Simulation summary

Formula, Space group, Functional, Result
NiRuF6, #148, r2SCAN+U, 1D u_rms(Ni) at 0 K 0.041 Å; 1D u_rms(Ru) at 0 K 0.033 Å; 1D u_rms(F) at 0 K 0.062 Å
ThOs2Si2, I4/mmm, r2SCAN, 1D u_rms(Th) at 0 K 0.030 Å; 1D u_rms(Os) at 0 K 0.027 Å; 1D u_rms(Si) at 0 K 0.043 Å
Hg3BeS4, #121, r2SCAN, 1D u_rms(Hg) at 0 K 0.046 Å; 1D u_rms(Be) at 0 K 0.070 Å; 1D u_rms(S) at 0 K 0.052 Å
hydrogen iodide, #15, r2SCAN+rVV10, 1D u_rms(H) at 0 K 0.198 Å; 1D u_rms(I) at 0 K 0.059 Å